First-principles data

[r2SCAN+rVV10] orthorhombic SrAu₂SnS₄ in I222: mean electron mass = 0.42 m_e
[DFT (r2SCAN)] tetragonal CoNiPt in I4mm: net moment = 1.03 μB/atom
[DFT (r2SCAN)] monoclinic Sr₂Cu(AsO₄)₂ in C2/m, for T = 300 K: frequency below which heat is carried (50%) = 55 cm-1, frequency below which heat is carried (90%) = 386 cm-1
[DFT (r2SCAN)] NiAs-type ScTe, (10-12) surface plane: work function = 3.15 eV
[DFT (r2SCAN)] Y3ONS2 in C2/m: elastic constant (C44) = 56.5 GPa, elastic constant (C55) = 37.3 GPa, elastic constant (C66) = 60.1 GPa, elastic constant (C15) = 8.7 GPa, elastic constant (C25) = 3.8 GPa, elastic constant (C35) = 18.1 GPa
[PBEsol+D3(BJ)] CaAl2S4 in P-42m: elastic constant C11 = 57.66 GPa, elastic constant C12 = 59.05 GPa, elastic constant C13 = 30.66 GPa, elastic constant C33 = 69.24 GPa, elastic constant C44 = -14.13 GPa
[DFT (r2SCAN)] rhombohedral Sn₅O(PO₄)₆ in R-3: nearest neighbours (P–O) = 1.51 Å, nearest neighbours (Sn–O) = 1.88 Å
[DFT (r2SCAN)] monoclinic La₃Zn₄Sn₂ in C2/m: electrons per atom (filled shells, Sn 5s) = 1.4, band centre from the Fermi level (filled shells, Sn 5s) = -7.32 eV, electrons per atom (filled shells, Sn 5p) = 3.4, band centre from the Fermi level (filled shells, Sn 5p) = -1.88 eV
[r2SCAN+rVV10] monoclinic Ca₅GeBr₁₂ in C2/m: rms displacement at 298 K (Ca, a) = 0.124 Å, rms displacement at 298 K (Ca, b) = 0.124 Å, rms displacement at 298 K (Ca, c) = 0.195 Å, rms displacement at 298 K (Ge, a) = 0.131 Å, rms displacement at 298 K (Ge, b) = 0.132 Å, rms displacement at 298 K (Ge, c) = 0.172 Å
[DFT (PBEsol)] trigonal Ta₂Nb₂CN in P3m1, biaxially strained by +2% in the (11-20) plane: lowest optical phonon at the zone centre (negative if imaginary) = 66.24 cm⁻¹
[optB88-vdW] tetragonal FeGa₃ in P4₂/mnm, Ru_Fe, 1 out of 8 (remark: doubtful: it includes the strain energy of another functional's geometry): substitution energy = -0.35 eV
[r2SCAN+SOC] BaRu2Ge2 in Fddd (remark: The undoped crystal's own electrons and holes change the coefficient by 10 μV/K or more up to 10²¹ per cm³ at 300 K, up to 10²¹ at 600 K and up to 10²¹ at 900 K, and the second set's often at heavier doping and lower temperature too. Those values hang on the overlap, and on giving electrons and holes the same relaxation time. HSE06 gives these bands no gap): undoped carriers of each sign (300 K) = 5e+20 per cm³, undoped carriers of each sign (600 K) = 6.2e+20 per cm³, undoped carriers of each sign (900 K) = 8e+20 per cm³